First-principles data

LiCmSiO$_{4}$ (P2$_{1}$/c) was studied in r2SCAN, where its total magnetic moment equals 0.00 μB per formula unit.

Within r2SCAN, LaCmS$_{3}$ (Pnma) is found to have a total magnetic moment of 0.00 μB per formula unit.